r2SCAN predicts that the Ca-Pt-Au compound Ca₈PtAu₂ (C2/m, #12) has a daylight through a 10 nm film of 49 %, a width of hyperbolic range of 0.00 eV and a mean interband ε2 from 800 to 2500 nm of 31.
r2SCAN gives Y₆NS₅ (C2/m, #12) a daylight through a 10 nm film of 73 %, a width of hyperbolic range of 0.00 eV and a mean interband ε2 from 800 to 2500 nm of 25.
r2SCAN predicts that the Ca-La-Au-Zn compound CaLaAu₂Zn₂ (P3̄m1, #164) has a daylight through a 10 nm film of 40 %, a width of hyperbolic range of 0.00 eV and a mean interband ε2 from 800 to 2500 nm of 36.
r2SCAN predicts that Sr₃O₂F (Cmcm, #63) has a daylight through a 10 nm film of 93 %, a width of hyperbolic range of 0.81 eV and a mean interband ε2 from 800 to 2500 nm of 3.6.
r2SCAN gives calcium palladium arsenide (CaPdAs) (P6̄m2, #187) a daylight through a 10 nm film of 53 %, a width of hyperbolic range of 0.46 eV and a mean interband ε2 from 800 to 2500 nm of 8.0.